Calculated properties

formula & symmetry & theory & electron polaron mass [m_e] \\
\hline
BeS & R3m & r²SCAN & 0.74 \\